DFT results

formula & symmetry & functional & remark & net magnetisation per formula unit [μB] \\
\hline
MgCrO4 (magnesium chromate(VI)) & Cmcm, No. 63 & r²SCAN+rVV10 & - & 0.00 \\
Fe2RhCu & Cmmm, No. 65 & DFT-r2SCAN & - & 6.89 \\
CaCrSb & P-62m & r²SCAN+rVV10 & - & 0.00 \\
Mn2CoAl & F-43m, No. 216 & WC & - & 7.23 \\
perovskite gadolinium orthogallate & - & DFT-HSE06 & - & 0.00 \\
FePtCo14 & Amm2 & DFT-HSE06 & another spin order may be lower & 30.06 \\
TbZrSb & I4/mmm & DFT-PBEsol & other calculations of this phase find no net moment & 6.17 \\
Cs2PSe5 & P-1, No. 2 & r²SCAN+rVV10 & - & 0.00 \\
Li2ZnSb & F-43m, No. 216 & r²SCAN+rVV10 & - & 0.00 \\
Mn2Sb3 & R-3c, No. 167 & DFT-r2SCAN & - & 0.00 \\
Li2PdH6 & Fm-3m, No. 225 & r²SCAN+rVV10 & - & 0.00 \\
Gd3Cu8In & P63/mmc, No. 194 & PBE+U & another spin order may be lower & 22.72 \\
PtMn3 & Pm-3m, No. 221 & DFT-PBE & not the ground state & 2.30 \\
YSbSe3 & P21/m, No. 11 & DFT-r2SCAN & - & 0.00 \\
Pd5Mn2Sb & I4/mmm, No. 139 & DFT-HSE06 & not the ground state & 9.44 \\
YbYSe3 & Cmcm, No. 63 & r²SCAN+rVV10 & - & 0.00 \\
RbCrSe2 & C2/c, No. 15 & r²SCANh & - & 0.00 \\
Ca2W3O8 & Cm, No. 8 & r²SCAN+U & - & 0.00 \\
MnCoGeO4 & C2/m, No. 12 & DFT-r2SCAN & - & 0.01 \\
K4MnCu3F12 & Cmmm, No. 65 & DFT-r2SCAN & another spin order may be lower & 2.0 \\
ScCo2Ag & P4/mmm & HSE12s & another spin order may be lower & 2.54 \\
Cu3Mn5Cl16 & Cm & r²SCAN+U & - & 4.00 \\
Pd4B & C2/c, No. 15 & DFT-r2SCAN & - & 0.00 \\
CsSc19C14 & I4/m & DFT-r2SCAN & - & 2.00 \\